First-principles data

SnHf3Si2Ge2O16 (Pmm2)
functional: GGA-PBEsol
volume of the conventional unit cell: 251.3 Å³
number of formula units Z: 1

PtBa (P63/mmc)
functional: MACE-MPA-0 (machine-learned potential)
conventional cell volume: 127.6 Å³
number of atoms in the cell: 4

D022 Ni3Ta
functional: LDA
volume of the unit cell (8 atoms): 92.42 Å³

LaNiAgGa (R3m)
functional: r²SCAN
unit cell volume (hexagonal axes, 12 atoms): 246.2 Å³

CaAlSiH (P3m1)
functional: r²SCAN
unit cell volume: 69.76 Å³
number of atoms in the cell: 4
volume per atom: 17.44 Å³

MnScKCl6 (P312)
functional: GGA-PBEsol
unit-cell volume (9 atoms): 248.7 Å³

Sc3Pd2Cu (P4/mmm)
functional: r²SCAN
cell volume V (6 atoms): 105.4 Å³
volume per atom: 17.57 Å³

CrCdF6 (R-3)
functional: GGA-PBE
unit-cell volume (hexagonal axes, 24 atoms): 356.4 Å³
volume per atom: 14.85 Å³

rock-salt HfN
functional: LDA
volume of the conventional unit cell (8 atoms): 88.95 Å³
volume per atom: 11.12 Å³

TiSrN2 (P4/nmm)
functional: r²SCAN
cell volume V (8 atoms): 115.9 Å³

Zr3Hf2N4 (P-3m1)
functional: r²SCAN
volume of the unit cell: 118.7 Å³
number of atoms in the cell: 9
volume per atom: 13.19 Å³

Mg2PdSb (Fm-3m)
functional: r2SCAN+rVV10
unit cell volume (Z = 4): 306.1 Å³
volume per atom: 19.13 Å³

Li2BaSiS4 (I-42m)
functional: r²SCAN
conventional cell volume: 352.2 Å³
number of atoms in the cell: 16

Nb4Ba3O12 (Im-3m)
functional: r²SCAN
conventional cell volume: 532.0 Å³
number of formula units Z: 2

Ni3CuO4 (I4/mmm)
functional: r²SCAN
cell volume: 145.4 Å³
number of atoms in the cell: 16

SnSiO4 (C2221)
functional: GGA-PBE
cell volume V (24 atoms): 418.7 Å³

PtFrCl5F (Cm)
functional: r²SCAN
cell volume (16 atoms): 453.0 Å³
volume per atom: 28.32 Å³

D019 SnV3 (P63/mmc)
functional: r²SCAN
volume of the conventional unit cell: 123.2 Å³
number of atoms in the cell: 8
volume per atom: 15.40 Å³

Ni3Si4 (C2/m)
functional: r²SCAN
unit-cell volume (Z = 2): 174.8 Å³

ThCdSe3 (Cmcm)
functional: r2SCAN+rVV10
unit cell volume (20 atoms): 510.2 Å³

C4H7I2NS2 (Cc)
functional: GGA-PBEsol
unit cell volume: 989.8 Å³
number of atoms in the cell: 64

SrBaNaO6At (F-43m)
functional: HSE
conventional cell volume: 592.8 Å³
number of formula units Z: 4

Mo
functional: GGA-PBEsol
volume of the conventional unit cell: 30.64 Å³
number of atoms in the cell: 2
volume per atom: 15.32 Å³

Ca6SO2Cl6 (P-31m)
functional: r2SCAN+D3(BJ)
cell volume: 336.2 Å³
number of atoms in the cell: 15